r2SCAN with HSE06 band edges gives C_N in MgGeN2 in #122 (at the chemical potentials of the host's decomposition phases) a formation energy with Fermi level in mid gap of 2.92 eV.
DFT (LDA) gives C3H7NO2 in #2 (pressurized to 1 GPa) a hole mass (harmonic mean over directions) of 2.660 m_e.
DFT-r2SCAN predicts that InCu2Tb2 in #127 has a field gradient Vzz (Cu) of 4.93 ×10²¹ V/m², a field gradient's asymmetry (Cu) of 0.60, a quadrupole coupling size (Cu) of 26.2 MHz, a highest NQR line (Cu) of 13.9 MHz, a field gradient Vzz (In) of 9.89 ×10²¹ V/m² and a field gradient's asymmetry (In) of 0.00.
r2SCAN+rVV10 gives Y6GeSi2Te3 in C2/m a reflectance (450 nm) of 33 %, a reflectance (550 nm) of 35 %, a reflectance (633 nm) of 39 % and a reflectance (650 nm) of 39 %.
DFT-r2SCAN gives AuPd2Ba in #166 a mean interband ε2 from 800 to 2500 nm of 22.
G0W0 with the Bethe-Salpeter equation (from r2SCAN) predicts that β-TiAl2O5 (remark: estimated for the indirect exciton, with the direct one at 4.71 eV) has a theoretical optical gap by G0W0 and the Bethe-Salpeter equation of 4.48 eV.
DFT-r2SCAN gives Ir2HfSi in Cmcm a shear modulus of 100 GPa, a Young's modulus of 265 GPa, a Poisson ratio of 0.33, a density of 16 g/cm³, a hydrostatic bulk modulus of 253 GPa and a universal anisotropy index of 1.0.
DFT-r2SCAN gives the (10-11) surface plane of AlB2-type VB2 a surface energy of 2.15 J/m².